| Compound | Symmetry | Method | Remark | Result |
|---|---|---|---|---|
| IrCu4Al5 | C2/m | MACE-MPA-0 (machine-learned potential) | - | volume of the conventional unit cell 286.6 Å³; number of formula units Z 2; volume per atom 14.33 Å³ |
| fluorite-type ZrH2 | - | r2SCAN | - | volume of the conventional unit cell (Z = 4) 110.4 Å³ |
| Pd4Al3Si | R3 | r2SCAN | - | volume of the conventional unit cell (hexagonal axes, Z = 3) 341.3 Å³; volume per atom 14.22 Å³ |
| Ba2Sc2Se5 | Ima2 | r2SCAN | - | volume of the conventional unit cell 1124 Å³; number of formula units Z 4; volume per atom 31.23 Å³ |
| Ba3MnSb2O9 | C2/c | r2SCAN+U | - | volume of the conventional unit cell 886.2 Å³; number of atoms in the cell 60 |
| YAu3O6 | I41/a | r2SCAN | - | volume of the conventional unit cell (Z = 8) 1084 Å³ |
| Ba(IO3)2 | Cm | optB86b-vdW | - | volume of the conventional unit cell 342.0 Å³; number of formula units Z 2 |
| KS8 | I-4m2 | HSE06 | - | volume of the conventional unit cell 560.2 Å³; number of formula units Z 2 |
| wurtzite BP | - | SevenNet-l3i5 (machine-learned potential) | - | volume of the conventional unit cell 47.00 Å³; number of atoms in the cell 4 |
| Pt2S3Te | P-1 | OFR2 | - | volume of the conventional unit cell 256.0 Å³; number of formula units Z 2; volume per atom 21.33 Å³ |
| Pb3ZnSTeSe2 | Amm2 | HSE06 | doubtful: it relaxed to a cell whose proportions differ from the given one's by over 8% | volume of the conventional unit cell 482.8 Å³; number of atoms in the cell 16 |
| LiNbO3 | C2/m | MACE-MPA-0+D3(BJ) (machine-learned potential) | - | volume of the conventional unit cell (Z = 4) 239.5 Å³ |
| BN | P-6m2 | LDA | - | volume of the conventional unit cell 33.77 Å³; number of formula units Z 2; volume per atom 8.443 Å³ |
| NbAl2 | P6/mmm | r2SCAN | - | volume of the conventional unit cell 48.52 Å³; number of formula units Z 1 |
| Ru2GeSi | P21 | r2SCAN | - | volume of the conventional unit cell 109.5 Å³; number of formula units Z 2; volume per atom 13.69 Å³ |
| BaAuCrTe3 | P21/m | r2SCAN+rVV10 | - | volume of the conventional unit cell (Z = 2) 345.2 Å³ |